First-principles data

r2SCAN+rVV10 with HSE06 band edges run on Nb2O5(111) (C2/c)/ScTaO4(010) (P2/c) interface finished: hole barrier from Nb2O5 into ScTaO4 = 0.09 eV, electron barrier from ScTaO4 into Nb2O5 = -1.59 eV
r2SCAN+rVV10 with HSE06 band edges run on CaZnF4(101) (I4_1/a)/FeAs2(001) (Pnnm) interface finished: hole barrier from CaZnF4 into FeAs2 = -4.33 eV, electron barrier from FeAs2 into CaZnF4 = 2.17 eV
r2SCAN+rVV10 run on P-4m2 AlGaAs2(001) [zincblende (100)] on I-42d CdSnP2(100), fit 4 (remark: not checked against measurements) finished: hole barrier from AlGaAs2 into CdSnP2 = 0.07 eV, electron barrier from CdSnP2 into AlGaAs2 = 0.60 eV
r2SCAN+rVV10 with HSE06 band edges run on NaYS2(0001) (R-3m)/CaMg2Bi2(0001) (P-3m1) interface finished: hole barrier from NaYS2 into CaMg2Bi2 = -2.72 eV